Q: What does r2SCAN+U give for sodium manganese(III) oxide (NaMnO2) (Pmmn)?
A: The single-crystal elastic constant C44 is 58.5 GPa, the single-crystal elastic constant C55 is 80.8 GPa and the single-crystal elastic constant C66 is 54.2 GPa.

Q: What does DFT (r2SCAN) give for MgZr4Ir5 (P4/mmm)?
A: The single-crystal elastic constant C11 is 224 GPa, the single-crystal elastic constant C12 is 219 GPa, the single-crystal elastic constant C13 is 120 GPa, the single-crystal elastic constant C33 is 307 GPa, the single-crystal elastic constant C44 is 61.6 GPa and the single-crystal elastic constant C66 is 76.7 GPa.

Task: estimate the DFT (r2SCAN) result for magnesium orthogermanate (Mg2GeO4) (Pnma).
Answer: single-crystal elastic constant C44 67.1 GPa, single-crystal elastic constant C55 73.7 GPa and single-crystal elastic constant C66 59.8 GPa

Task: estimate the DFT (r2SCAN) result for TiNbNi (Fmmm).
Answer: single-crystal elastic constant C11 309 GPa, single-crystal elastic constant C12 127 GPa, single-crystal elastic constant C13 102 GPa, single-crystal elastic constant C22 247 GPa, single-crystal elastic constant C23 156 GPa and single-crystal elastic constant C33 275 GPa

Q: What does DFT (r2SCAN) give for ZnMo2O7 (P21)?
A: The single-crystal elastic constant C46 is 0.4 GPa.

Q: What does DFT (r2SCAN) give for La2GaSi (Amm2)?
A: The single-crystal elastic constant C11 is 117 GPa, the single-crystal elastic constant C12 is 33.0 GPa, the single-crystal elastic constant C13 is 25.1 GPa, the single-crystal elastic constant C22 is 106 GPa, the single-crystal elastic constant C23 is 41.8 GPa and the single-crystal elastic constant C33 is 113 GPa.

Task: estimate the DFT (r2SCAN) result for CeFeSi-type GdTiGe.
Answer: single-crystal elastic constant C11 146 GPa, single-crystal elastic constant C12 75.4 GPa, single-crystal elastic constant C13 43.3 GPa, single-crystal elastic constant C33 166 GPa, single-crystal elastic constant C44 57.8 GPa and single-crystal elastic constant C66 89.0 GPa

Q: What does r2SCAN+U give for NaVF4 (P21/c)?
A: The single-crystal elastic constant C11 is 61.3 GPa, the single-crystal elastic constant C12 is 34.1 GPa, the single-crystal elastic constant C13 is 27.4 GPa, the single-crystal elastic constant C22 is 97.3 GPa, the single-crystal elastic constant C23 is 27.7 GPa and the single-crystal elastic constant C33 is 119 GPa.

Q: What does DFT (r2SCAN) give for Y3Au4In2 (Amm2)?
A: The single-crystal elastic constant C11 is 110 GPa, the single-crystal elastic constant C12 is 78.2 GPa, the single-crystal elastic constant C13 is 77.5 GPa, the single-crystal elastic constant C22 is 151 GPa, the single-crystal elastic constant C23 is 74.2 GPa and the single-crystal elastic constant C33 is 146 GPa.

Q: What does DFT (r2SCAN) give for InB4O7 (Pmn21)?
A: The single-crystal elastic constant C44 is 89.6 GPa, the single-crystal elastic constant C55 is 119 GPa and the single-crystal elastic constant C66 is 111 GPa.

Q: What does DFT (r2SCAN) give for Zr2ZnAs (Amm2)?
A: The single-crystal elastic constant C44 is 68.6 GPa, the single-crystal elastic constant C55 is 58.1 GPa and the single-crystal elastic constant C66 is 131 GPa.

Q: What does DFT (r2SCAN) give for SrSnS3 (Pnma)?
A: The single-crystal elastic constant C11 is 67.2 GPa, the single-crystal elastic constant C12 is 37.7 GPa, the single-crystal elastic constant C13 is 47.3 GPa, the single-crystal elastic constant C22 is 117 GPa, the single-crystal elastic constant C23 is 33.0 GPa and the single-crystal elastic constant C33 is 93.8 GPa.

Task: estimate the DFT (r2SCAN) result for Mg2Au3Zn (P4/mmm).
Answer: single-crystal elastic constant C11 121 GPa, single-crystal elastic constant C12 97.6 GPa, single-crystal elastic constant C13 93.7 GPa, single-crystal elastic constant C33 121 GPa, single-crystal elastic constant C44 55.5 GPa and single-crystal elastic constant C66 57.2 GPa

Task: estimate the DFT (r2SCAN) result for Ni9CuSn2 (P4/mmm).
Answer: single-crystal elastic constant C11 254 GPa, single-crystal elastic constant C12 157 GPa, single-crystal elastic constant C13 160 GPa, single-crystal elastic constant C33 248 GPa, single-crystal elastic constant C44 111 GPa and single-crystal elastic constant C66 104 GPa

Task: estimate the DFT (r2SCAN) result for Ti3CuC (Cmcm).
Answer: single-crystal elastic constant C11 312 GPa, single-crystal elastic constant C12 111 GPa, single-crystal elastic constant C13 88.3 GPa, single-crystal elastic constant C22 220 GPa, single-crystal elastic constant C23 99.8 GPa and single-crystal elastic constant C33 326 GPa

Q: What does DFT (r2SCAN) give for alpha-LiUO2(AsO4)?
A: The single-crystal elastic constant C11 is 78.0 GPa, the single-crystal elastic constant C12 is 30.3 GPa, the single-crystal elastic constant C13 is 48.1 GPa, the single-crystal elastic constant C22 is 69.2 GPa, the single-crystal elastic constant C23 is 44.9 GPa and the single-crystal elastic constant C33 is 94.0 GPa.

Q: What does r2SCAN+rVV10 give for C2H4LiO5P (P21/c)?
A: The single-crystal elastic constant C44 is 16.1 GPa, the single-crystal elastic constant C55 is 13.8 GPa, the single-crystal elastic constant C66 is 12.6 GPa, the single-crystal elastic constant C15 is 11.7 GPa, the single-crystal elastic constant C25 is 3.3 GPa and the single-crystal elastic constant C35 is 14.1 GPa.

Q: What does r2SCAN+rVV10 give for In3Se4 (P-43m)?
A: The single-crystal elastic constant C11 is 32.2 GPa, the single-crystal elastic constant C12 is 28.7 GPa and the single-crystal elastic constant C44 is 4.6 GPa.

Task: estimate the DFT (r2SCAN) result for Rb3GaO3 (C2/m).
Answer: single-crystal elastic constant C44 15.4 GPa, single-crystal elastic constant C55 25.9 GPa, single-crystal elastic constant C66 11.2 GPa, single-crystal elastic constant C15 -3.0 GPa, single-crystal elastic constant C25 0.1 GPa and single-crystal elastic constant C35 4.1 GPa

Q: What does DFT (r2SCAN) give for WAlSi (Fdd2)?
A: The single-crystal elastic constant C44 is 73.4 GPa, the single-crystal elastic constant C55 is 139 GPa and the single-crystal elastic constant C66 is 96.3 GPa.

Task: estimate the r2SCAN+rVV10 result for Rb2MnP2S6 (P21/c).
Answer: single-crystal elastic constant C44 10.9 GPa, single-crystal elastic constant C55 8.3 GPa, single-crystal elastic constant C66 8.6 GPa, single-crystal elastic constant C15 -9.1 GPa, single-crystal elastic constant C25 0.1 GPa and single-crystal elastic constant C35 1.8 GPa

Q: What does DFT (r2SCAN) give for CaAg2Zn10 (Fmmm)?
A: The single-crystal elastic constant C11 is 126 GPa, the single-crystal elastic constant C12 is 52.6 GPa, the single-crystal elastic constant C13 is 59.2 GPa, the single-crystal elastic constant C22 is 123 GPa, the single-crystal elastic constant C23 is 83.6 GPa and the single-crystal elastic constant C33 is 102 GPa.

Task: estimate the DFT (r2SCAN) result for Sr6Ag5 (Immm).
Answer: single-crystal elastic constant C11 41.9 GPa, single-crystal elastic constant C12 16.8 GPa, single-crystal elastic constant C13 21.8 GPa, single-crystal elastic constant C22 45.0 GPa, single-crystal elastic constant C23 16.2 GPa and single-crystal elastic constant C33 41.5 GPa

Q: What does DFT (r2SCAN) give for Cu2Al2TeSe3 (C2)?
A: The single-crystal elastic constant C46 is 0.4 GPa.

Task: estimate the DFT (r2SCAN) result for YCuW2O8 (P2/c).
Answer: single-crystal elastic constant C46 13.5 GPa

Task: estimate the DFT (r2SCAN) result for Na6Hf2O7 (P-1).
Answer: single-crystal elastic constant C44 44.5 GPa, single-crystal elastic constant C55 40.2 GPa, single-crystal elastic constant C66 65.2 GPa, single-crystal elastic constant C14 1.6 GPa, single-crystal elastic constant C15 -2.1 GPa and single-crystal elastic constant C16 -6.9 GPa

Q: What does DFT (r2SCAN) give for Ca3YZn4 (P4/mmm)?
A: The single-crystal elastic constant C11 is 67.4 GPa, the single-crystal elastic constant C12 is 31.2 GPa, the single-crystal elastic constant C13 is 27.7 GPa, the single-crystal elastic constant C33 is 70.7 GPa, the single-crystal elastic constant C44 is 36.2 GPa and the single-crystal elastic constant C66 is 38.5 GPa.

Q: What does DFT (r2SCAN) give for Ti2NiAu (P4mm)?
A: The single-crystal elastic constant C11 is 209 GPa, the single-crystal elastic constant C12 is 127 GPa, the single-crystal elastic constant C13 is 133 GPa, the single-crystal elastic constant C33 is 213 GPa, the single-crystal elastic constant C44 is 89.8 GPa and the single-crystal elastic constant C66 is 83.7 GPa.

Q: What does DFT (r2SCAN) give for Hf3ZrRu4 (Pmmm)?
A: The single-crystal elastic constant C44 is 144 GPa, the single-crystal elastic constant C55 is 82.6 GPa and the single-crystal elastic constant C66 is 82.8 GPa.

Q: What does DFT (r2SCAN) give for SrF4 (C2/m)?
A: The single-crystal elastic constant C44 is 21.1 GPa, the single-crystal elastic constant C55 is 38.5 GPa, the single-crystal elastic constant C66 is 36.6 GPa, the single-crystal elastic constant C15 is -50.5 GPa, the single-crystal elastic constant C25 is 4.5 GPa and the single-crystal elastic constant C35 is -15.3 GPa.

Q: What does DFT (r2SCAN) give for YbMn2Ge2 (I4/mmm)?
A: The single-crystal elastic constant C11 is 139 GPa, the single-crystal elastic constant C12 is 18.3 GPa, the single-crystal elastic constant C13 is 44.2 GPa, the single-crystal elastic constant C33 is 155 GPa, the single-crystal elastic constant C44 is 47.7 GPa and the single-crystal elastic constant C66 is 41.3 GPa.

Q: What does DFT (r2SCAN) give for lanthanum fluoroselenide (LaSeF) (P-6m2)?
A: The single-crystal elastic constant C11 is 167 GPa, the single-crystal elastic constant C12 is 88.2 GPa, the single-crystal elastic constant C13 is 33.6 GPa, the single-crystal elastic constant C33 is 142 GPa and the single-crystal elastic constant C44 is 36.4 GPa.